{"formula": "CaGeSe2", "sg": "Pm, monoclinic", "xc": "r2SCAN and r2SCAN+rVV10", "remark": "signs depend on the cell's orientation", "clamped-ion electro-optic coefficient r62 [pm/V]": -15.0, "clamped-ion electro-optic coefficient r33 [pm/V]": 7.08, "clamped-ion electro-optic coefficient r11 [pm/V]": -4.19, "clamped-ion electro-optic coefficient r21 [pm/V]": -11.7, "clamped-ion electro-optic coefficient r31 [pm/V]": 0.14, "clamped-ion electro-optic coefficient r13 [pm/V]": -0.28}